Task: estimate the DFT (r2SCAN) result for InMoO4F (C2/m).
Answer: V/N 17 Å³/atom

Task: estimate the r²SCAN+rVV10 result for Ba6FS5 (C2/m, No. 12).
Answer: C44 32.5 GPa, C55 33.3 GPa, C66 23.8 GPa, C15 -12.4 GPa, C25 11.1 GPa and C35 -0.2 GPa

Task: estimate the DFT (r2SCAN) result for B2Fe2Sc (I4/mmm, No. 139).
Answer: V/N 10 Å³/atom

Q: What does r²SCAN+rVV10 give for C24H22Cl2CoN6O2 (P-1, No. 2)?
A: The site-resolved magnetic moment (Co) is 2.58 μB and the site-resolved magnetic moment (Cl) is 0.05 μB.

Task: estimate the r²SCAN+rVV10 result for Fr2NbIBr5 (I4mm).
Answer: mean Bader atomic volume of francium 41.4 Å³, mean Bader atomic volume of niobium 13.6 Å³, mean Bader atomic volume of iodine 44.7 Å³ and mean Bader atomic volume of bromine 37.7 Å³

Task: estimate the r²SCAN and r²SCAN+rVV10 result for DySe2Tl (R-3m, No. 166).
Answer: highest polar LO phonon frequency 200 1/cm

Q: What does AM05 give for Ni4Zn2Zr3 (C2/m, No. 12)?
A: The density of states within about 0.2 eV of the Fermi energy is 0.709 states/eV per atom.

Task: estimate the HSE06+SOC result for n-type carriers in IO3Tl (R3m, No. 160).
Answer: Seebeck coefficient at 600 K and a carrier concentration of 1e+18 cm⁻³ -499 uV/K, Seebeck coefficient at 600 K and a carrier concentration of 1e+19 cm⁻³ -303 uV/K and Seebeck coefficient at 600 K and a carrier concentration of 1e+20 cm⁻³ -128 uV/K

Task: estimate the hybrid DFT (HSE06) result for CuF8Zn2 (P-1, No. 2).
Answer: calculated smallest direct gap 1.58 eV

Q: What does DFT (r2SCAN) give for half-Heusler NiSbTi?
A: The average QTAIM charge of Ti is 1.35 e, the average QTAIM charge of Ni is -0.83 e and the average QTAIM charge of Sb is -0.53 e.

Q: What does r²SCAN+rVV10 give for a film of YB2(10-11) on Pr(0001)?
A: The W_sep is 2.15 J/m², the closest atomic contact across the interface is 2.69 Å and the V_CPD is -0.10 eV.

Task: estimate the DFT (r2SCAN) result for NiO2Te (R-3m, No. 166).
Answer: mean Ni spin moment together with the spin it induces in its surroundings 1.96 μB